Calculated properties

formula & symmetry & functional & remark & result \\
\hline
half-Heusler MgAuSn & - & GGA-PBEsol & - & volume of the conventional unit cell (12 atoms) 264.1 Å³ \\
PtTe & P6$_3$/mmc & r2SCAN+rVV10 & - & unit cell volume (4 atoms) 86.48 Å³ \\
Cu$_2$SrGeS$_4$ & I-42m & r²SCAN & - & volume of the unit cell (16 atoms) 325.8 Å³ \\
Cs$_4$Cd$_2$Se$_3$S & Cm & r2SCAN+D3(BJ)-ATM & - & unit-cell volume (20 atoms) 746.8 Å³ \\
CaLaGaPb & Amm2 & PET-OMat-S (machine-learned potential) & - & unit cell volume (Z = 2) 245.1 Å³ \\
Ga$_3$AlP$_4$ & Cm & GFN1-xTB (tight binding) & - & unit cell volume 372.8 Å³; number of formula units Z 2 \\
Rb3K2AgI6 & C2/m & r2SCAN+rVV10 & - & cell volume V (24 atoms) 1018 Å³ \\
anti-Ruddlesden-Popper Ba$_4$Sb$_2$O & - & GGA-PBE & - & unit cell volume (14 atoms) 523.5 Å³ \\
ScPdAs2 & P4/nmm & PET-OMat-S (machine-learned potential) & - & volume of the conventional unit cell 144.2 Å³; number of formula units Z 2; volume per atom 18.03 Å³ \\
Ba$_2$TiO$_4$ & I4/mmm & SCAN & - & unit cell volume 215.5 Å³; number of formula units Z 2 \\
BaSr$_2$Sn$_3$O$_9$ & P4/mmm & GGA-PBEsol & - & cell volume V 204.4 Å³; number of formula units Z 1 \\
ErPt$_2$ & Fd-3m & vdW-DF3-opt2 & - & unit cell volume 438.7 Å³; number of formula units Z 8 \\
Tl$_2$Ga$_2$S$_3$Se & Cm & r2SCAN+rVV10 & - & volume of the unit cell 412.3 Å³; number of formula units Z 2 \\
Co3Pt2Ni3 & Pmmm & GGA-PBEsol & - & unit cell volume 93.61 Å³; number of formula units Z 1 \\
Rh$_2$CdHg$_3$ & Cmmm & GGA-PBEsol & - & unit cell volume (12 atoms) 209.4 Å³ \\
LiO2 & C2/m & r2SCAN+rVV10 & - & unit cell volume (Z = 4) 129.2 Å³ \\
CoAs & P6$_3$mc & r²SCAN & doubtful & volume of the unit cell (4 atoms) 59.52 Å³; volume per atom 14.88 Å³ \\
C$_6$H$_3$I$_2$NSe$_3$ & P-1 & HSE06+D3 & - & conventional cell volume 582.3 Å³; number of formula units Z 2 \\
Y$_2$O$_3$ & R-3c & SevenNet-0 (machine-learned potential) & - & unit cell volume (hexagonal axes) 448.6 Å³; number of atoms in the cell 30 \\
Hf$_3$Pt$_3$CuInSn$_2$ & Imm2 & r²SCAN & - & volume of the conventional unit cell (Z = 2) 391.6 Å³ \\
ZrWO$_5$ & Cc & r2SCAN+rVV10 & - & cell volume V 341.0 Å³; number of formula units Z 4 \\
BaPtS & P6$_3$/mmc & GGA-PBEsol & - & cell volume V 137.2 Å³; number of formula units Z 2 \\
cuprostibite (Cu$_2$Sb) & - & revPBE+D3 & - & unit cell volume 91.68 Å³; number of formula units Z 2; volume per atom 15.28 Å³ \\
Ba2SiSe4 & P21/m & r²SCAN & - & unit cell volume (14 atoms) 431.9 Å³ \\
Hf$_6$CrSn$_2$ & P-62m & GGA-PBEsol & - & cell volume 183.0 Å³; number of atoms in the cell 9 \\
YSi$_3$ & Cmcm & MACE-MPA-0 (machine-learned potential) & - & cell volume V (Z = 4) 304.5 Å³; volume per atom 19.03 Å³ \\
HfZr$_7$Fe$_2$Ni$_2$As$_4$ & Cm & PET-OMat-S (machine-learned potential) & - & volume of the conventional unit cell (32 atoms) 568.0 Å³ \\
KMnF$_4$ & P2$_1$/c & GGA-PBEsol & - & cell volume V (Z = 4) 342.3 Å³ \\
LaPtSbO$_6$ & P312 & GGA-PBEsol & - & unit cell volume 124.3 Å³; number of formula units Z 1; volume per atom 13.81 Å³ \\
Cu$_2$MoBr$_6$ & R-3 & r2SCAN+rVV10 & - & volume of the unit cell (hexagonal axes) 687.6 Å³; number of formula units Z 3 \\
Na$_3$Ca$_2$PuO$_6$ & C2/m & r²SCAN & - & unit-cell volume 328.1 Å³; number of atoms in the cell 24 \\
FePtAgCu & I-4m2 & vdW-DF2 & - & unit cell volume (8 atoms) 127.4 Å³ \\